DFT results

- Ru (R-3m): rev-vdW-DF2 wavenumber of the lowest-lying optical phonon at the Brillouin zone centre (negative if imaginary) 131.0 cm-1